## Zn6Ga2O9 (space group P-31m)
r2SCAN results
unit cell volume: 170.5 Å³
number of atoms in the cell: 17
volume per atom: 10.03 Å³